Simulation summary

## V3C2N [Immm], +1.5% biaxial strain in the (001) plane, other dimensions held
r2SCAN results
lowest Γ-point phonon frequency excluding acoustic modes (imaginary reported as negative): -106.4 cm-1

## ZrPtSn [F-43m], +3% uniaxial strain along [001], other dimensions held
PBEsol results
lowest Γ-point phonon frequency excluding acoustic modes (imaginary reported as negative): 155.8 cm-1

## rhombohedral Ga2Al2BP5 [R3m]
GFN1-xTB (tight binding) results
lowest Γ-point phonon frequency excluding acoustic modes (imaginary reported as negative): 59.84 cm-1

## TaNbCu3Al3 [P4mm], +3% biaxial strain in the (001) plane
PBEsol results
lowest Γ-point phonon frequency excluding acoustic modes (imaginary reported as negative): 111.2 cm-1

## tetragonal Sc2Te [I4/mmm], +3% biaxial strain in the (001) plane
PBEsol results
lowest Γ-point phonon frequency excluding acoustic modes (imaginary reported as negative): 83.68 cm-1

## 2H-TaSe2 [P63/mmc], +3.38% shear strain between [1-100] and [0001]
HSE06+D3(BJ) results
lowest Γ-point phonon frequency excluding acoustic modes (imaginary reported as negative): 20.48 cm-1

## tetragonal CuIn2AsSe2 [I-4m2]
PBEsol results
lowest Γ-point phonon frequency excluding acoustic modes (imaginary reported as negative): 44.98 cm-1

## orthorhombic LiHS [Ama2], on the lattice of LiHSe
PBE0 results
lowest Γ-point phonon frequency excluding acoustic modes (imaginary reported as negative): 120.0 cm-1

## tetragonal Ga2SiS [I-42d], +2% uniaxial strain along [100]
PBEsol results
lowest Γ-point phonon frequency excluding acoustic modes (imaginary reported as negative): 77.82 cm-1

## tetragonal La2FeIr4Sn3 [P-4m2]
PBEsol results
lowest Γ-point phonon frequency excluding acoustic modes (imaginary reported as negative): 42.01 cm-1

## tetragonal Rh2Pd3 [I4/mmm], on the lattice of Rh2Ni3
r2SCAN results
lowest Γ-point phonon frequency excluding acoustic modes (imaginary reported as negative): 134.5 cm-1

## tetragonal CdSnS2 [P4/mmm], on the lattice of CdPbS2
PBEsol results
lowest Γ-point phonon frequency excluding acoustic modes (imaginary reported as negative): 38.61 cm-1